Calculated properties

formula & space group & functional & spectral extent of optical hyperbolicity [eV] & absorptive part ε$_{2}$ of the interband dielectric function averaged from 800 to 2500 nm \\
\hline
Cu4GaSn & Cmcm & DFT-r2SCAN & 0.00 & 53 \\
Y2NiPt2 & Immm & DFT-r2SCAN & 0.00 & 32 \\
LaIn & Cmcm, orthorhombic & DFT-r2SCAN & 0.00 & 42 \\
Sr$_{2}$Cu$_{2}$In & C2/c, monoclinic & DFT-r2SCAN & 0.00 & 42 \\
LaPd$_{9}$Cu$_{3}$ & C2/m, monoclinic & DFT-r2SCAN & 0.00 & 40 \\
Zr$_{5}$Bi & P$\bar{6}$2m, hexagonal & DFT-r2SCAN & 0.00 & 42 \\
Ca$_{2}$IrCu$_{3}$Ge$_{4}$ & P$\bar{4}$m2, tetragonal & DFT-r2SCAN & 0.00 & 35 \\
Ba$_{2}$InGa$_{2}$ & C2/c, monoclinic & DFT-r2SCAN & 0.00 & 30 \\
LaY3Ga4 & P4/mmm & DFT-r2SCAN & 0.00 & 28 \\
MgZrAu2 & P4/mmm & DFT-r2SCAN & 0.00 & 28 \\
Sc$_{3}$Cu$_{8}$Ag & P3m1, trigonal & DFT-r2SCAN & 0.00 & 47 \\
SrRh$_{2}$GaGe & P4/nmm, tetragonal & DFT-r2SCAN & 0.00 & 39 \\